Simulation summary

## ScInS2 (P63/mmc), -1.5% biaxial strain in the (0001) plane
PET-OMAD-S (machine-learned potential) results
lowest q = 0 optical phonon frequency ν_opt (minus sign if imaginary): 39.20 cm^-1

## CaMg4Ir (Pmma)
r2SCAN results
bulk modulus B: 45 GPa

## Y2InAs (Cmcm)
r2SCAN+rVV10 results
theoretical energy band gap: 0.00 eV

## ScPtAl5 (P4/mmm)
r2SCAN results
reflectance at 450 nm: 54 %
reflectance at 550 nm: 57 %
reflectance at 633 nm: 53 %
reflectance at 650 nm: 52 %

## TiNiPd (C2/m)
r2SCAN results
remark: metallic, and in good metals electrons carry most of the heat
B/G ratio: 3.12
longitudinal speed of sound: 5.49 km s⁻¹
transverse acoustic velocity: 2.60 km s⁻¹
average sound speed v_avg: 2.92 km s⁻¹
Debye temperature: 364 K
minimum lattice contribution to the thermal conductivity: 1.0 W/(m·K)

## La2Pt3InSi4 (P-4m2)
r2SCAN results
E_f: -1.03 eV/atom

## LaPt5Ga2 (Immm)
r2SCAN results
Im ε_inter at ħω = 3 eV: 14
Im ε_inter at ħω = 5 eV: 7.0

## ScMnGa (Imma)
r2SCAN results
4p-projected electron count per Ga site in the occupied bands: 2.8
barycentre of the filled part of the Ga 4p band referenced to the Fermi energy: -2.87 eV

## Ba5Ag2Ga (I4/mcm)
r2SCAN results
mass density: 4.98 g/cm^3

## BaMgVF6 (P-31c)
r2SCAN+SOC results
m_orb(V) for M ∥ c: -0.027 μB
V orbital moment for magnetization along [1 −1 0]: -0.026 μB

## FeNiRhIr (Pmm2)
r2SCAN results
modulus of rigidity (G): 117 GPa
Young's modulus: 303 GPa
lateral contraction ratio ν: 0.29
mass density: 13.3 g/cm^3
incompressibility K: 243 GPa
universal elastic anisotropy index: 1.2

## rhombohedral Y2C(0001) on top of tetragonal CoPt(001)
r2SCAN+rVV10 results
work of separation per unit area: 4.10 J/m2
shortest interatomic distance across the interface: 2.70 angstrom
junction contact potential: -1.32 eV

## Y2Au4ZnGa3 (P-4m2)
HSE06 results
DOS within ~0.4 eV of EF: 0.391 states/eV per atom

## CdS1−xSex (x = 0.25)/CdS heterojunction grown on CdS(001)
HSE06+SOC results
conduction band offset of CdS with respect to CdS0.75Se0.25: 0.0412 eV
valence band offset of CdS0.75Se0.25 with respect to CdS: 0.227 eV
theoretical Eg(CdS0.75Se0.25): 1.84 eV
theoretical Eg(CdS): 2.11 eV

## AlTe (R3m), under an applied pressure of 4 GPa
PBEsol+D3(BJ) results
average volume per atom: 26.3 Å3/atom

## U2AsN2 (P-3m1)
r2SCAN results
reflectance at 450 nm: 41 %
reflectance at 550 nm: 43 %
reflectance at 633 nm: 45 %
reflectance at 650 nm: 45 %